According to HSE06+D3(BJ), Mo3S3Se2Te in Cm (+1.5% biaxial strain in the (001) plane) has a calculated smallest direct gap of 1.652 eV, an elastic strain energy of 6.800 meV per atom and a direction-averaged in-plane stress σ$_{ip}$ (positive for tension) of 3.822 GPa.
At the DFT (r2SCAN) level, Tl$_{2}$SI$_{6}$ in Fm-3m shows a r2SCAN band gap before spin-orbit correction of 0.32 eV.